crystal  space group  theory  result
LiTl3Co2Cl8  P-3m1  r²SCAN+U+rVV10  electron effective mass mn* (density of states) 3.8 m_0; effective density of states at the conduction band edge at 300 K 1.8e+20 cm^-3; gap to the next-higher conduction band in the same spin channel 0.02 eV; effective mass of a hole (m*h) 9.8 m_0; density of states effective mass of holes 11 m_0; Nv at 300 K 9e+20 cm^-3
Ag3SbCl8  No. 21  r²SCAN+rVV10  electron effective mass mn* (density of states) 2.1 m_0; effective density of states at the conduction band edge at 300 K 7.5e+19 cm^-3; energy offset of the second conduction band from the first 2.76 eV; effective mass of a hole (m*h) 1.3 m_0; density of states effective mass of holes 2.0 m_0; Nv at 300 K 7e+19 cm^-3
CuAu3F9  C2221  DFT-r2SCAN  electron effective mass mn* (density of states) 1.9 m_0; effective density of states at the conduction band edge at 300 K 6.8e+19 cm^-3; gap to the next-higher conduction band in the same spin channel 0.00 eV; exchange splitting between the conduction band minima of the two spin channels 0.26 eV; effective mass of a hole (m*h) 5.5 m_0; density of states effective mass of holes 4.2 m_0
Rb2ReI4Br2  No. 12  r²SCAN+rVV10  electron effective mass mn* (density of states) 5.0 m_0; effective density of states at the conduction band edge at 300 K 2.8e+20 cm^-3; gap to the next-higher conduction band in the same spin channel 0.00 eV; effective mass of a hole (m*h) 2.2 m_0; density of states effective mass of holes 2.7 m_0; Nv at 300 K 1.1e+20 cm^-3
CsCoC4O4  No. 82  DFT-r2SCAN  electron effective mass mn* (density of states) 2.1 m_0; effective density of states at the conduction band edge at 300 K 7.4e+19 cm^-3; energy offset of the second conduction band from the first 0.15 eV; effective mass of a hole (m*h) 7.5 m_0; density of states effective mass of holes 9.4 m_0; Nv at 300 K 7.2e+20 cm^-3
Sc4Zr3O12  No. 1  DFT-r2SCAN  electron effective mass mn* (density of states) 4.9 m_0; effective density of states at the conduction band edge at 300 K 2.8e+20 cm^-3; energy offset of the second conduction band from the first 0.03 eV; effective mass of a hole (m*h) 5.7 m_0; density of states effective mass of holes 9.0 m_0; Nv at 300 K 6.8e+20 cm^-3
γ-MgH2  Pbcn  DFT-r2SCAN  electron effective mass mn* (density of states) 0.91 m_0; effective density of states at the conduction band edge at 300 K 2.2e+19 cm^-3; energy offset of the second conduction band from the first 0.49 eV; effective mass of a hole (m*h) 1.2 m_0; density of states effective mass of holes 1.3 m_0; Nv at 300 K 3.8e+19 cm^-3
NaPuSn2Te4  No. 10  r²SCAN+rVV10  electron effective mass mn* (density of states) 7.1 m_0; effective density of states at the conduction band edge at 300 K 4.7e+20 cm^-3; gap to the next-higher conduction band in the same spin channel 0.00 eV; effective mass of a hole (m*h) 0.62 m_0; density of states effective mass of holes 0.99 m_0; Nv at 300 K 2.5e+19 cm^-3
MnTeS  No. 216  DFT-r2SCAN  electron effective mass mn* (density of states) 2.1 m_0; effective density of states at the conduction band edge at 300 K 7.8e+19 cm^-3; gap to the next-higher conduction band in the same spin channel 0.00 eV; effective mass of a hole (m*h) 0.85 m_0; density of states effective mass of holes 2.4 m_0; Nv at 300 K 9.2e+19 cm^-3
Ba2Sr2P2O  I4/mmm  r²SCAN+rVV10  electron effective mass mn* (density of states) 0.34 m_0; effective density of states at the conduction band edge at 300 K 5e+18 cm^-3; energy offset of the second conduction band from the first 1.40 eV; effective mass of a hole (m*h) 0.42 m_0; density of states effective mass of holes 0.91 m_0; Nv at 300 K 2.2e+19 cm^-3
Cs3RbCo2Cl8  No. 164  r²SCAN+U+rVV10  electron effective mass mn* (density of states) 12 m_0; effective density of states at the conduction band edge at 300 K 1.1e+21 cm^-3; gap to the next-higher conduction band in the same spin channel 0.22 eV; effective mass of a hole (m*h) 27 m_0; density of states effective mass of holes 16 m_0; Nv at 300 K 1.7e+21 cm^-3
Ba2Ca2BiAsO  No. 107  r²SCAN+rVV10  electron effective mass mn* (density of states) 0.29 m_0; effective density of states at the conduction band edge at 300 K 3.9e+18 cm^-3; energy offset of the second conduction band from the first 1.01 eV; effective mass of a hole (m*h) 0.29 m_0; density of states effective mass of holes 0.81 m_0; Nv at 300 K 1.8e+19 cm^-3